DFT results

| crystal | symmetry | theory | result |
|---|---|---|---|
| In2La2TeSe3 | Pm | PET-OMAD-S (machine-learned potential) | volume of the conventional unit cell 215.8 Å³; number of atoms in the cell 8 |
| iron scandium oxide Fe2ScO6 | P-31m | DFT (PBE) | volume of the conventional unit cell (Z = 1) 92.16 Å³ |